Calculated properties

CoP2O7 (P21/c)
functional: r²SCAN+U
hull distance: 129 meV atom⁻¹
mass density: 3.39 g/cm³

Rb2RuBr2Cl4 (I4/mmm)
functional: r²SCAN+rVV10
hull distance: 3 meV atom⁻¹
cohesive energy of the solid: 3.28 eV atom⁻¹
mass density: 3.80 g/cm³

Rb2VBr6 (Immm)
functional: r²SCAN+U+rVV10
hull distance: 3 meV atom⁻¹
mass density: 4.22 g/cm³

TbHoO2(CN2) (P3m1)
functional: r²SCAN
remark: 4f levels left out
hull distance: 1 meV atom⁻¹
mass density: 6.77 g/cm³

Ba3Ge4As6 (P21/m)
functional: r²SCAN+rVV10
hull distance: 6 meV atom⁻¹
cohesive energy of the solid: 3.89 eV atom⁻¹
mass density: 5.40 g/cm³

Rb3AlAs2 (Ibam)
functional: r²SCAN+rVV10
hull distance: 10 meV atom⁻¹
cohesive energy of the solid: 2.70 eV atom⁻¹
mass density: 3.57 g/cm³

ScAm3O6 (R-3)
functional: r²SCAN
hull distance: 36 meV atom⁻¹
cohesive energy of the solid: 6.13 eV atom⁻¹
mass density: 9.41 g/cm³
SOC-corrected formation energy: -3.399 eV atom⁻¹

Ba3La2Ti2Nb2O15 (P-3m1)
functional: r²SCAN
hull distance: 28 meV atom⁻¹
cohesive energy of the solid: 6.66 eV atom⁻¹
mass density: 6.24 g/cm³

Ce2N2Se (P-3m1)
functional: r²SCAN
hull distance: 0.0 meV atom⁻¹
cohesive energy of the solid: 5.91 eV atom⁻¹
mass density: 6.89 g/cm³

C8H8Ag2CoN6O11 (P-1)
functional: r²SCAN+rVV10
hull distance: 182 meV atom⁻¹
cohesive energy of the solid: 4.86 eV atom⁻¹
mass density: 2.94 g/cm³

La4InBi (C2/c)
functional: r²SCAN
hull distance: 83 meV atom⁻¹
cohesive energy of the solid: 4.02 eV atom⁻¹
mass density: 7.13 g/cm³
SOC-corrected formation energy: -0.613 eV atom⁻¹

RbIrSbO6 (P312)
functional: r²SCAN
hull distance: 59 meV atom⁻¹
cohesive energy of the solid: 4.30 eV atom⁻¹
mass density: 5.42 g/cm³
SOC-corrected formation energy: -1.249 eV atom⁻¹

Tl2InI5 (Cm)
functional: r²SCAN+rVV10
hull distance: 92 meV atom⁻¹
cohesive energy of the solid: 2.42 eV atom⁻¹
mass density: 5.28 g/cm³
SOC-corrected formation energy: -0.539 eV atom⁻¹

C12H28Br12Cu6N4Pb (R-3)
functional: r²SCAN+rVV10
hull distance: 115 meV atom⁻¹
cohesive energy of the solid: 3.83 eV atom⁻¹
mass density: 3.63 g/cm³
SOC-corrected formation energy: -0.288 eV atom⁻¹

ordered K0.5Na0.5CdBr3 (R3)
functional: r²SCAN+rVV10
hull distance: 57 meV atom⁻¹
cohesive energy of the solid: 2.70 eV atom⁻¹
mass density: 4.24 g/cm³

Na3Tm2SbTe6 (C2/m)
functional: r²SCAN+rVV10
remark: 4f levels left out
hull distance: 3 meV atom⁻¹
mass density: 5.85 g/cm³
SOC-corrected formation energy: -1.189 eV atom⁻¹